Calculated properties

La2ScAlS6(001) slab (space group P2_1/c), half a plane of La2S2 termination above 2 S, ScAl, 2 S and La2S2
functional: r²SCAN
outward relaxation of surface La atoms relative to the slab center: -0.38 Å
outward relaxation of surface S atoms relative to the slab center: 0.11 Å

Al2AsP(110) slab (space group I-42d), Al2AsP termination above Al2AsP
functional: r²SCAN
outward relaxation of surface Al atoms relative to the slab center: -0.45 Å
outward relaxation of surface As atoms relative to the slab center: 0.23 Å
outward relaxation of surface P atoms relative to the slab center: 0.15 Å

BaAu2P4 (space group Fddd), (012) surface, ending in Au over P
functional: r²SCAN
outward relaxation of surface Au atoms relative to the slab center: -0.25 Å

bandylite (Cu[B(OH)4]Cl), (102) slab, half a plane of H termination above O (out of OH), half a plane of Cu2O2H2Cl2, H (out of OH), BO, O, half a plane of H and 2 H
functional: r²SCAN
outward relaxation of surface H atoms relative to the slab center: -0.35 Å

LaF3 (space group P-3c1), (0001) surface, ending in 3 F over F
functional: r²SCAN
outward relaxation of surface F atoms relative to the slab center: -0.07 Å

LaAsS (space group Pnma), (001) surface, ending in LaS over As
functional: r²SCAN
outward relaxation of surface S atoms relative to the slab center: -0.04 Å
outward relaxation of surface La atoms relative to the slab center: -0.20 Å

Zn3MnSe4(102) slab (space group I-42m), Zn3MnSe4 termination above Zn3MnSe4
functional: r²SCAN
outward relaxation of surface Se atoms relative to the slab center: 0.15 Å
outward relaxation of surface Zn atoms relative to the slab center: -0.51 Å
outward relaxation of surface Mn atoms relative to the slab center: -0.45 Å

AlZr3N2(10-10) slab (space group P6_3/mmc), 0.5 Al (out of AlZr) termination above Zr (out of ZrN), N (out of ZrN), Al0.5Zr (out of AlZr) and ZrN
functional: r²SCAN
outward relaxation of surface Al atoms relative to the slab center: -0.51 Å

LaMoO4(110) slab (space group Cmcm), 2 O termination above Mo
functional: r2SCAN+U
outward relaxation of surface O atoms relative to the slab center: -0.02 Å

Ba3RuO7(101) slab (space group P4/mbm), BaO termination above O
functional: r²SCAN
outward relaxation of surface O atoms relative to the slab center: 0.33 Å
outward relaxation of surface Ba atoms relative to the slab center: -0.12 Å

LaIr2GaSi(100) slab (space group P4/nmm), LaIr2GaSi termination above LaIr2GaSi
functional: r²SCAN
outward relaxation of surface La atoms relative to the slab center: -0.03 Å
outward relaxation of surface Ga atoms relative to the slab center: 0.09 Å
outward relaxation of surface Si atoms relative to the slab center: 0.08 Å

orthorhombic strontium stannate(100) slab (space group Pnma), O termination above SrSnO
functional: r²SCAN
outward relaxation of surface O atoms relative to the slab center: -0.19 Å

V5Si3 (space group I4/mcm), (100) surface, ending in V over Si
functional: r²SCAN
outward relaxation of surface V atoms relative to the slab center: -0.28 Å

NbAu2(10-11) slab (space group P6/mmm), Au termination above Nb
functional: r²SCAN
outward relaxation of surface Au atoms relative to the slab center: -0.01 Å

CaAs2 (space group P21/m), (001) surface, ending in As over Ca
functional: r²SCAN
outward relaxation of surface As atoms relative to the slab center: -0.63 Å

Hf8C4N(10-11) slab (space group R-3m), half a plane of C termination above 4 Hf
functional: r²SCAN
outward relaxation of surface C atoms relative to the slab center: -0.29 Å

LaFe2Al8 (space group Pbam), (010) surface, ending in Al over LaAl, Al, Al, Al, Fe, Fe, Al and 3 Al
functional: r²SCAN
outward relaxation of surface Al atoms relative to the slab center: -0.05 Å

Ta5N6 (space group P63/mcm), (10-12) surface, ending in N over Ta, N and Ta
functional: r²SCAN
outward relaxation of surface N atoms relative to the slab center: -0.05 Å

SrGa2Te4(010) slab (space group Cccm), half a plane of Sr termination above Te
functional: r2SCAN+rVV10
outward relaxation of surface Sr atoms relative to the slab center: -0.64 Å

BaY2PtO5(101) slab (space group P4/mbm), Y termination above O
functional: r²SCAN
outward relaxation of surface Y atoms relative to the slab center: -0.32 Å

Sr2Ca2SbAsO(100) slab (space group I4mm), Sr2Ca2SbAsO termination above Sr2Ca2SbAsO
functional: r2SCAN+rVV10
outward relaxation of surface O atoms relative to the slab center: -0.04 Å
outward relaxation of surface Sb atoms relative to the slab center: 0.07 Å
outward relaxation of surface As atoms relative to the slab center: -0.30 Å

BaCu3O4(111) slab (space group Cmmm), O termination above Cu
functional: r²SCAN
outward relaxation of surface O atoms relative to the slab center: -0.42 Å

Sr3Ru4Ga4 (space group I-43m), (110) surface, ending in half a plane of Sr over Ga
functional: r²SCAN
outward relaxation of surface Sr atoms relative to the slab center: -0.21 Å

spinel MgIn2O4 (space group Fd-3m), (110) surface, ending in half a plane of InO2 over MgInO2
functional: r²SCAN
outward relaxation of surface O atoms relative to the slab center: -0.05 Å
outward relaxation of surface In atoms relative to the slab center: -0.13 Å